HgMgSe2 in P3m1 by HSE06 hybrid DFT -> cell volume (8 atoms) 223.5 Å³
MgGe2HfO5 in P3m1 by rVV10 -> cell volume 138.0 Å³, number of formula units Z 1